Simulation summary

Be5Ge2N6 [P21212]
functional: HSE06
net magnetic moment: 0.00 μB/atom